Simulation summary

Crystal; Symmetry; System; Method; Remark; Result
ordered Si0.5Ge0.5; P-6m2, no. 187; -; Tersoff (force field); -; average volume per atom 21 Å³ per atom
Ca6 Se1 Te5; C2/m, no. 12; free holes; HSE06 + spin-orbit coupling; -; "absolute Seebeck coefficient S(T = 600 K) at doping level N = 1e+18 cm⁻³ 543 uV/K; absolute Seebeck coefficient S(T = 600 K) at doping level N = 1e+19 cm⁻³ 346 uV/K; absolute Seebeck coefficient S(T = 600 K) at doping level N = 1e+20 cm⁻³ 163 uV/K; absolute Seebeck coefficient S(T = 600 K) at doping level N = 1e+21 cm⁻³ 48 uV/K"
Mn3OF5; Cm; -; r2SCAN+U; -; "average partial charge on manganese by Bader partitioning 1.75 e; average partial charge on oxygen by Bader partitioning -1.18 e; average partial charge on fluorine by Bader partitioning -0.81 e"
Al1 Cu1 Fe1 O4; P21, no. 4; at 600 K; r2SCAN+U; -; "lattice thermal conductivity 3.8 W m-1 K-1; lattice thermal conductivity without isotope scattering 3.8 W m-1 K-1; phonon thermal conductivity for a grain size of 100 nm 2.9 W m-1 K-1; lattice heat diffusivity 0.99 mm²/s; isochoric heat capacity per unit volume 3.84 MJ/(m³ K); heat-capacity-weighted anharmonic linewidth (% of frequency) 4.9"
Zn0.875Cd0.125Se/ZnSe0.875Te0.125 interface grown on GaAs(001); -; -; HSE06 + spin-orbit coupling; -; "conduction band offset ΔE_c (positive if lower in Zn0.875Cd0.125Se) 0.149 eV; valence band offset ΔE_v (positive if lower in ZnSe0.875Te0.125) -0.217 eV; theoretical band gap E_g of Zn0.875Cd0.125Se 2.139 eV; theoretical band gap E_g of ZnSe0.875Te0.125 2.072 eV"
Co2 Ge1 Mn1; P4/mmm, no. 123; -; DFT (r2SCAN); -; "(ρλ)_max (worst transport axis) 18.0 ×10⁻¹⁶ Ω m²; spin polarisation of the current 100 %"
Hf3 O10 Se2 Zr3; Pc, no. 7; -; DFT (r2SCAN); -; "calculated density 8.32 g/cm^3; energy relative to competing phases 46 meV atom⁻¹; cohesive energy 7.23 eV per atom"
Pr5 Sn3; I4/mcm, no. 140; -; DFT (r2SCAN); -; "shear modulus G 21.5 GPa; elastic modulus (E) 56.7 GPa; Poisson's ratio ν 0.32; calculated density 6.90 g/cm^3; inverse volume compressibility 49.9 GPa; elastic anisotropy index Aᵁ 1.5"
Fe1 O11 P3 Si1; R-3c, no. 167; -; hybrid DFT (HSE06); -; theoretical minimum direct band gap 4.45 eV
V3Si/AlGaN2(10-10) interface; -; -; r2SCAN with HSE06 band edges; this method failed its lab check; "Schottky barrier Φ_n 1.63 eV; Schottky barrier Φ_p 2.56 eV"
La4As2TeS; Imma; -; r2SCAN+rVV10; -; "occupied As 4p band center relative to the Fermi level -2.56 eV; Te 5s orbital occupancy per atom 1.5; occupied Te 5s band center relative to the Fermi level -12.09 eV; Te 5p orbital occupancy per atom 4.3; occupied Te 5p band center relative to the Fermi level -3.85 eV; S 3p orbital occupancy per atom 4.7"
MnGeTeO6; P312; -; r2SCAN+U and HSE06; -; "band center of the strongest IR absorption 534 cm⁻¹; I_IR of the strongest band 2068 km/mol; sum of infrared (IR) band intensities 5744 km/mol; maximum polar-mode LO frequency ω_LO 746 cm⁻¹"
amorphous Ge25Se60Te15; -; -; r2SCAN+rVV10; a learned potential made the glass; mass density (ρ) 4.40 g/cm^3
Pd2 V1; Immm, no. 71; -; DFT (r2SCAN); -; "vanadium phonon band centre 195 cm⁻¹; palladium phonon band centre 151 cm⁻¹"
Ir5 W1; Cmmm, no. 65; -; DFT (r2SCAN); -; formation energy per atom -0.2 eV per atom
As2 Se3(100) slab; C2/m, no. 12; Se termination above As, from the bulk band edges; r2SCAN+rVV10; -; surface EA 4.5 eV
As1 Ba1 Ga1 Rh2; I4mm, no. 107; Bi substitutional on As (Bi_As), 1 in 5; PET-OMat-S (machine-learned potential); -; substitutional energy 1.3 eV
fergusonite LaNbO4; C2/c; (110) surface, ending in La over O, from the bulk band edges; DFT (r2SCAN); -; surface EA 1.0 eV
Co1 Rb2 S4 V1; Fddd, no. 70; -; r2SCAN+rVV10; -; effective mass of electrons 20.00 mₑ
Co1 Ni1 P6; C2/m, no. 12; -; DFT (r2SCAN); -; "average partial charge on cobalt by Bader partitioning 0.21 e; average partial charge on nickel by Bader partitioning 0.19 e; average partial charge on phosphorus by Bader partitioning -0.07 e"
Ti1.5V2.5O7; P1, no. 1; disordered solid solution; hybrid DFT (HSE06); -; theoretical energy gap 1.6 eV
Cu2 Ge1 Hg1 S2 Se2; C2, no. 5; -; DFT (r2SCAN); -; "Cu 3d orbital occupancy per atom 9.8; Cu 3d-band center vs. VBM (occupied states) -1.95 eV; Hg 5d orbital occupancy per atom 10; Hg 5d-band center vs. VBM (occupied states) -7.34 eV; Ge 4s orbital occupancy per atom 1.3; Ge 4s-band center vs. VBM (occupied states) -10.47 eV"
Ag3 Ca1 In2; P63/mmc, no. 194; -; DFT (r2SCAN); -; (ρλ)_max (worst transport axis) 14.0 ×10⁻¹⁶ Ω m²
In1 Nb1 Ni1 Se3; P21/m, no. 11; -; DFT (r2SCAN); -; "volume-normalised absorption cross-section of a small spherical particle in water over 400–700 nm 10 μm²/μm³; volume-normalised absorption cross-section of a small spherical particle in water over 700–1350 nm 3.4 μm²/μm³"